First-principles data

N-type carriers in Ca1 Li1 N1 (Pnma, #62) was studied in r²SCAN with spin–orbit coupling, where its maximum PF/τ at 900 K with a Seebeck coefficient of at least 100 μV/K in magnitude equals 12 ×10¹⁰ W/(m K² s).

N-type carriers in Ca1 Si1 Sr1 (Pnma, #62) was studied in HSE06 with spin–orbit coupling, where its maximum PF/τ at 300 K with a Seebeck coefficient of at least 100 μV/K in magnitude equals 3.2 ×10¹⁰ W/(m K² s) and its maximum PF/τ at 600 K with a Seebeck coefficient of at least 100 μV/K in magnitude equals 12 ×10¹⁰ W/(m K² s).

Within r²SCAN with spin–orbit coupling, holes in Pd1 S4 Sb2 (P2₁/c, #14) (remark: The undoped crystal's own electrons and holes change the coefficient by 10 μV/K or more up to 10¹⁹ per cm³ at 900 K, and the second set's often at heavier doping and lower temperature too. Those values hang on the gap, and on giving electrons and holes the same relaxation time. r2SCAN usually makes a gap too narrow. HSE06 gives these bands a gap of 1.40 eV) is found to have a maximum PF/τ at 300 K of 4.0 ×10¹⁰ W/(m K² s), a maximum PF/τ at 600 K of 11 ×10¹⁰ W/(m K² s) and a maximum PF/τ at 900 K of 19 ×10¹⁰ W/(m K² s).

Holes in Ag2IF·H2O (P21) was studied in HSE06 with spin–orbit coupling, where its maximum PF/τ at 300 K equals 8.2 ×10¹⁰ W/(m K² s), its maximum PF/τ at 600 K equals 16 ×10¹⁰ W/(m K² s) and its maximum PF/τ at 900 K equals 21 ×10¹⁰ W/(m K² s).

Within r²SCAN with spin–orbit coupling, n-type carriers in B2 Rh6 Sn5 (P-62m, #189) (remark: The undoped crystal's own electrons and holes change the coefficient by 10 μV/K or more up to 10²¹ per cm³ at 300 K, up to 10²¹ at 600 K and up to 10²¹ at 900 K, and the second set's often at heavier doping and lower temperature too. Those values, of which some even have their sign reversed, hang on the overlap, and on giving electrons and holes the same relaxation time. r2SCAN can close a real gap. HSE06 gives these bands no gap) is found to have a maximum PF/τ at 300 K of 0.23 ×10¹⁰ W/(m K² s), a maximum PF/τ at 600 K of 0.25 ×10¹⁰ W/(m K² s) and a maximum PF/τ at 900 K of 0.48 ×10¹⁰ W/(m K² s).

Holes in ordered CdTe₀.₅S₀.₅ (P-4m2, #115) was studied in HSE06 with spin–orbit coupling, where its maximum PF/τ at 300 K equals 10 ×10¹⁰ W/(m K² s), its maximum PF/τ at 600 K equals 38 ×10¹⁰ W/(m K² s) and its maximum PF/τ at 900 K equals 65 ×10¹⁰ W/(m K² s).

Within r²SCAN with spin–orbit coupling, n-type carriers in chalcopyrite CdSiAs₂ is found to have a maximum PF/τ at 300 K with a Seebeck coefficient of at least 100 μV/K in magnitude of 1.1 ×10¹⁰ W/(m K² s).

Within r²SCAN with spin–orbit coupling, n-type carriers in N3 W1 Y1 (C2/c, #15) is found to have a maximum PF/τ at 300 K of 15 ×10¹⁰ W/(m K² s), a maximum PF/τ at 600 K of 21 ×10¹⁰ W/(m K² s) and a maximum PF/τ at 900 K of 25 ×10¹⁰ W/(m K² s).

Within r²SCAN with spin–orbit coupling, n-type carriers in Cu1 Ga1 Te2 (P3m1, #156) (remark: The undoped crystal's own electrons and holes change the coefficient by 10 μV/K or more up to 10²⁰ per cm³ at 300 K, up to 10²¹ at 600 K and up to 10²¹ at 900 K, and the second set's often at heavier doping and lower temperature too. Those values hang on the overlap, and on giving electrons and holes the same relaxation time. r2SCAN can close a real gap) is found to have a maximum PF/τ at 300 K of 21 ×10¹⁰ W/(m K² s), a maximum PF/τ at 600 K of 56 ×10¹⁰ W/(m K² s) and a maximum PF/τ at 900 K of 82 ×10¹⁰ W/(m K² s).

N-type carriers in Au2 Ba1 S4 Sn1 (I222, #23) was studied in r²SCAN with spin–orbit coupling (remark: The undoped crystal's own electrons and holes change the coefficient by 10 μV/K or more up to 10¹⁸ per cm³ at 900 K, and the second set's often at heavier doping and lower temperature too. Those values hang on the gap, and on giving electrons and holes the same relaxation time. r2SCAN usually makes a gap too narrow. HSE06 gives these bands a gap of 1.46 eV), where its maximum PF/τ at 300 K with a Seebeck coefficient of at least 100 μV/K in magnitude equals 2.6 ×10¹⁰ W/(m K² s) and its maximum PF/τ at 600 K with a Seebeck coefficient of at least 100 μV/K in magnitude equals 6.7 ×10¹⁰ W/(m K² s).

Holes in Cu2 S3 Sr2 (C2/m, #12) was studied in HSE06 with spin–orbit coupling, where its maximum PF/τ at 300 K with a Seebeck coefficient of at least 100 μV/K in magnitude equals 15 ×10¹⁰ W/(m K² s).

Within HSE06 with spin–orbit coupling, holes in Cs2 H4 Pt1 (P4₂/mnm, #136) (remark: The holes are so heavy that they may hop rather than move in bands, which the calculation assumes) is found to have a maximum PF/τ at 300 K of 5.5 ×10¹⁰ W/(m K² s), a maximum PF/τ at 600 K of 4.4 ×10¹⁰ W/(m K² s) and a maximum PF/τ at 900 K of 3.3 ×10¹⁰ W/(m K² s).

Within r²SCAN with spin–orbit coupling, n-type carriers in Bi1 Ir1 Zr1 (F-43m, #216) (remark: The undoped crystal's own electrons and holes change the coefficient by 10 μV/K or more up to 10¹⁸ per cm³ at 600 K and up to 10¹⁹ at 900 K, and the second set's often at heavier doping and lower temperature too. Those values hang on the gap, and on giving electrons and holes the same relaxation time. HSE06 gives these bands a gap of 0.77 eV) is found to have a maximum PF/τ at 900 K with a Seebeck coefficient of at least 100 μV/K in magnitude of 6.0 ×10¹⁰ W/(m K² s).

N-type carriers in Al2 Ba1 Te4 (P4/nbm, #125) was studied in HSE06 with spin–orbit coupling, where its maximum PF/τ at 300 K equals 3.1 ×10¹⁰ W/(m K² s), its maximum PF/τ at 600 K equals 9.6 ×10¹⁰ W/(m K² s) and its maximum PF/τ at 900 K equals 17 ×10¹⁰ W/(m K² s).

Holes in MgZnSe2 (Pna21) was studied in r²SCAN with spin–orbit coupling, where its maximum PF/τ at 300 K equals 7.1 ×10¹⁰ W/(m K² s), its maximum PF/τ at 600 K equals 19 ×10¹⁰ W/(m K² s) and its maximum PF/τ at 900 K equals 33 ×10¹⁰ W/(m K² s).

Within HSE06 with spin–orbit coupling, electrons in BaCu2O2 (I41/amd) is found to have a maximum PF/τ at 300 K of 2.9 ×10¹⁰ W/(m K² s), a maximum PF/τ at 600 K of 8.2 ×10¹⁰ W/(m K² s) and a maximum PF/τ at 900 K of 15 ×10¹⁰ W/(m K² s).

Within r²SCAN with spin–orbit coupling, n-type carriers in tr3-CaSi₂ (remark: The undoped crystal's own electrons and holes change the coefficient by 10 μV/K or more up to 10²¹ per cm³ at 300 K, up to 10²¹ at 600 K and up to 10²¹ at 900 K, and the second set's often at heavier doping and lower temperature too. Those values hang on the overlap, and on giving electrons and holes the same relaxation time. r2SCAN can close a real gap) is found to have a maximum PF/τ at 300 K of 16 ×10¹⁰ W/(m K² s), a maximum PF/τ at 600 K of 45 ×10¹⁰ W/(m K² s) and a maximum PF/τ at 900 K of 70 ×10¹⁰ W/(m K² s).

Within HSE06 with spin–orbit coupling, holes in cubic CsSrCl₃ (Pm-3m, #221) is found to have a maximum PF/τ at 300 K of 24 ×10¹⁰ W/(m K² s), a maximum PF/τ at 600 K of 41 ×10¹⁰ W/(m K² s) and a maximum PF/τ at 900 K of 46 ×10¹⁰ W/(m K² s).

Within HSE06 with spin–orbit coupling, electrons in C6H6AgBF4N4 (Pc) is found to have a maximum PF/τ at 300 K of 12 ×10¹⁰ W/(m K² s), a maximum PF/τ at 600 K of 18 ×10¹⁰ W/(m K² s) and a maximum PF/τ at 900 K of 20 ×10¹⁰ W/(m K² s).

Within r²SCAN with spin–orbit coupling, holes in Be2 O5 Sr3 (P2₁/c, #14) is found to have a maximum PF/τ at 300 K of 9.7 ×10¹⁰ W/(m K² s).

Within r²SCAN with spin–orbit coupling, n-type carriers in Bi3 Nb1 O7 (C222₁, #20) is found to have a maximum PF/τ at 300 K of 7.9 ×10¹⁰ W/(m K² s), a maximum PF/τ at 600 K of 18 ×10¹⁰ W/(m K² s) and a maximum PF/τ at 900 K of 24 ×10¹⁰ W/(m K² s).

N-type carriers in Ba1 N4 Ta2 (Cc, #9) was studied in r²SCAN with spin–orbit coupling, where its maximum PF/τ at 300 K equals 13 ×10¹⁰ W/(m K² s), its maximum PF/τ at 600 K equals 24 ×10¹⁰ W/(m K² s) and its maximum PF/τ at 900 K equals 29 ×10¹⁰ W/(m K² s).

N-type carriers in Cu2 Nd4 O7 (C2/m, #12) was studied in r²SCAN with spin–orbit coupling, where its maximum PF/τ at 300 K equals 5.4 ×10¹⁰ W/(m K² s), its maximum PF/τ at 600 K equals 14 ×10¹⁰ W/(m K² s) and its maximum PF/τ at 900 K equals 25 ×10¹⁰ W/(m K² s).

Electrons in C4H5AgN2 (P21/c) was studied in HSE06 with spin–orbit coupling, where its maximum PF/τ at 300 K equals 15 ×10¹⁰ W/(m K² s), its maximum PF/τ at 600 K equals 28 ×10¹⁰ W/(m K² s) and its maximum PF/τ at 900 K equals 33 ×10¹⁰ W/(m K² s).

Within r²SCAN with spin–orbit coupling, holes in Cd4BeSe5 (I-4) is found to have a maximum PF/τ at 300 K of 7.2 ×10¹⁰ W/(m K² s), a maximum PF/τ at 600 K of 22 ×10¹⁰ W/(m K² s) and a maximum PF/τ at 900 K of 38 ×10¹⁰ W/(m K² s).

Within r²SCAN with spin–orbit coupling, holes in CsBrO3 (R3m) is found to have a maximum PF/τ at 300 K of 7.1 ×10¹⁰ W/(m K² s), a maximum PF/τ at 600 K of 19 ×10¹⁰ W/(m K² s) and a maximum PF/τ at 900 K of 22 ×10¹⁰ W/(m K² s).

N-type carriers in B2 Ba1 Se6 (Cmce, #64) was studied in HSE06 with spin–orbit coupling, where its maximum PF/τ at 300 K equals 13 ×10¹⁰ W/(m K² s), its maximum PF/τ at 600 K equals 27 ×10¹⁰ W/(m K² s) and its maximum PF/τ at 900 K equals 35 ×10¹⁰ W/(m K² s).

Holes in Hg1 S1 (P6₃/m, #176) was studied in r²SCAN with spin–orbit coupling (remark: The undoped crystal's own electrons and holes change the coefficient by 10 μV/K or more up to 10¹⁸ per cm³ at 300 K, up to 10¹⁹ at 600 K and up to 10²⁰ at 900 K, and the second set's often at heavier doping and lower temperature too. Those values, of which some even have their sign reversed, hang on the gap, and on giving electrons and holes the same relaxation time. r2SCAN usually makes a gap too narrow. HSE06 gives these bands a gap of 0.67 eV), where its maximum PF/τ at 300 K equals 5.6 ×10¹⁰ W/(m K² s), its maximum PF/τ at 600 K equals 11 ×10¹⁰ W/(m K² s) and its maximum PF/τ at 900 K equals 15 ×10¹⁰ W/(m K² s).

Holes in F4 K2 Pd1 (C2/m, #12) was studied in HSE06 with spin–orbit coupling (remark: The holes are so heavy that they may hop rather than move in bands, which the calculation assumes), where its maximum PF/τ at 300 K equals 5.7 ×10¹⁰ W/(m K² s), its maximum PF/τ at 600 K equals 4.0 ×10¹⁰ W/(m K² s) and its maximum PF/τ at 900 K equals 3.0 ×10¹⁰ W/(m K² s).

Holes in PbSO3 (P21/m) was studied in r²SCAN with spin–orbit coupling, where its maximum PF/τ at 300 K equals 8.3 ×10¹⁰ W/(m K² s), its maximum PF/τ at 600 K equals 21 ×10¹⁰ W/(m K² s) and its maximum PF/τ at 900 K equals 36 ×10¹⁰ W/(m K² s).

Within r²SCAN with spin–orbit coupling, holes in As1 P3 Sn2 Zn2 (C2, #5) (remark: The undoped crystal's own electrons and holes change the coefficient by 10 μV/K or more up to 10¹⁸ per cm³ at 900 K, and the second set's often at heavier doping and lower temperature too. Those values hang on the gap, and on giving electrons and holes the same relaxation time. r2SCAN usually makes a gap too narrow. HSE06 gives these bands a gap of 1.37 eV) is found to have a maximum PF/τ at 300 K with a Seebeck coefficient of at least 100 μV/K in magnitude of 11 ×10¹⁰ W/(m K² s).

Within r²SCAN with spin–orbit coupling, holes in Bi1 O1 Sb1 Sr4 (I4mm, #107) (remark: The undoped crystal's own electrons and holes change the coefficient by 10 μV/K or more up to 10¹⁸ per cm³ at 900 K, and the second set's often at heavier doping and lower temperature too. Those values hang on the gap, and on giving electrons and holes the same relaxation time. r2SCAN usually makes a gap too narrow. HSE06 gives these bands a gap of 1.11 eV) is found to have a maximum PF/τ at 300 K of 4.6 ×10¹⁰ W/(m K² s), a maximum PF/τ at 600 K of 12 ×10¹⁰ W/(m K² s) and a maximum PF/τ at 900 K of 20 ×10¹⁰ W/(m K² s).